First-principles data

Calculations on ThSnN (P4/nmm) with DFT-r2SCAN yield an energy above hull of 0.0 meV/atom, a cohesive energy of 6.03 eV/atom, a states at Fermi level of 0.24 per eV per atom, an unenhanced Sommerfeld coefficient of 1.71 mJ/(mol K²), a density of 8.69 g/cm³ and a formation energy with spin-orbit coupling of -1.369 eV/atom.
With DFT-r2SCAN, we obtain for CaNiGa5 (P4/mmm) an energy above hull of 92 meV/atom, a cohesive energy of 3.34 eV/atom, a states at Fermi level of 0.29 per eV per atom, an unenhanced Sommerfeld coefficient of 4.76 mJ/(mol K²) and a density of 6.15 g/cm³.
Calculations on RbZr2Se6 (Immm) with r²SCAN+rVV10 yield an energy above hull of 0.0 meV/atom, a cohesive energy of 4.59 eV/atom, a states at Fermi level of 0.07 per eV per atom, an unenhanced Sommerfeld coefficient of 1.62 mJ/(mol K²) and a density of 5.35 g/cm³.
Calculations on Al11S16 (P-4m2) with DFT-r2SCAN yield an energy above hull of 30 meV/atom, a cohesive energy of 4.41 eV/atom, a states at Fermi level of 0.11 per eV per atom, an unenhanced Sommerfeld coefficient of 7.0 mJ/(mol K²) and a density of 2.72 g/cm³.
With DFT-r2SCAN, we obtain for Ca3AgIn3 (C2/m) an energy above hull of 43 meV/atom, a cohesive energy of 2.82 eV/atom, a states at Fermi level of 0.47 per eV per atom, an unenhanced Sommerfeld coefficient of 7.77 mJ/(mol K²) and a density of 4.83 g/cm³.
With DFT-r2SCAN, we obtain for Nb4W2Mo3 (P-3m1) an energy above hull of 19 meV/atom, a cohesive energy of 6.60 eV/atom, a states at Fermi level of 0.50 per eV per atom, an unenhanced Sommerfeld coefficient of 10.62 mJ/(mol K²), a density of 11.41 g/cm³ and a formation energy with spin-orbit coupling of -0.083 eV/atom.
With DFT-r2SCAN, we obtain for Pt6InSn (P4/mmm) an energy above hull of 0.0 meV/atom, a cohesive energy of 5.39 eV/atom, a states at Fermi level of 0.53 per eV per atom, an unenhanced Sommerfeld coefficient of 10.08 mJ/(mol K²), a density of 17.97 g/cm³ and a formation energy with spin-orbit coupling of -0.392 eV/atom.
With DFT-r2SCAN, we obtain for ZrTiCo2 (Fm-3m) an energy above hull of 40 meV/atom, a cohesive energy of 5.28 eV/atom, a states at Fermi level of 0.54 per eV per atom, an unenhanced Sommerfeld coefficient of 5.08 mJ/(mol K²) and a density of 7.11 g/cm³.
Calculations on Mg2Pd2Si3 (C2/m) with DFT-r2SCAN yield an energy above hull of 108 meV/atom, a cohesive energy of 4.04 eV/atom, a states at Fermi level of 0.28 per eV per atom, an unenhanced Sommerfeld coefficient of 4.62 mJ/(mol K²) and a density of 5.17 g/cm³.
Calculations on La2RhAu3Ge4 (P-4m2) with DFT-r2SCAN yield an energy above hull of 59 meV/atom, a cohesive energy of 4.58 eV/atom, a states at Fermi level of 0.54 per eV per atom, an unenhanced Sommerfeld coefficient of 12.7 mJ/(mol K²), a density of 10.24 g/cm³ and a formation energy with spin-orbit coupling of -0.697 eV/atom.
With DFT-r2SCAN, we obtain for TaNb12Pd3 (Pmmm) an energy above hull of 23 meV/atom, a cohesive energy of 6.22 eV/atom, a states at Fermi level of 1.05 per eV per atom, an unenhanced Sommerfeld coefficient of 39.4 mJ/(mol K²), a density of 9.52 g/cm³ and a formation energy with spin-orbit coupling of -0.131 eV/atom.
With r²SCAN+U, we obtain for BaTbMn2O5 (P4/nmm) an energy above hull of 0.0 meV/atom, a states at Fermi level of 0.07 per eV per atom, an unenhanced Sommerfeld coefficient of 1.44 mJ/(mol K²), a density of 6.83 g/cm³ and a net moment without 4f moments of 0.00 μB per formula unit.